DFT-PBE gives Ta3C2 (space group R-3m) a total magnetic moment per formula unit of 0.00 μB.